Simulation summary

At the r2SCAN+rVV10 level, CuAg₂SnTe₄ (#121) shows a volume of the conventional unit cell of 484.9 Å³ and a number of formula units Z of 2.

According to DFT-r2SCAN, Co₄Pt₃Pd₂Ni (#123) has a volume of the conventional unit cell (Z = 1) of 132.2 Å³.

According to r2SCAN+SOC, B-ditantalum pentoxide has a volume of the conventional unit cell (28 atoms) of 334.8 Å³ and a volume per atom of 11.96 Å³.

According to DFT-HSE06, Ba2Sr4Ni2SO7 (P-1) has a volume of the conventional unit cell (Z = 1) of 293.8 Å³ and a volume per atom of 18.36 Å³.

At the TPSS level, D023 zirconium trialuminide shows a volume of the conventional unit cell of 275.2 Å³ and a number of formula units Z of 4.

At the BLYP level, aragonite CaCO3 (Pnma) shows a volume of the conventional unit cell (Z = 4) of 241.0 Å³.

According to DFT-r2SCAN, K₃InSb₂ (#72) has a volume of the conventional unit cell (Z = 4) of 962.9 Å³.

According to MACE-MPA-0 (machine-learned potential), Pt₄NiCd (#123) has a volume of the conventional unit cell of 92.92 Å³, a number of formula units Z of 1 and a volume per atom of 15.49 Å³.

At the r2SCAN+U level, BaNd₂FeO₅ (#140) shows a volume of the conventional unit cell (Z = 4) of 538.2 Å³.

According to WC, NaTl-type LiIn has a volume of the conventional unit cell (16 atoms) of 318.6 Å³ and a volume per atom of 19.91 Å³.

At the DFT-r2SCAN level, MnFe (#221) shows a volume of the conventional unit cell (Z = 1) of 23.52 Å³ and a volume per atom of 11.76 Å³.

According to DFT-r2SCAN, TaW2Mo (Immm) has a volume of the conventional unit cell (Z = 2) of 130.1 Å³.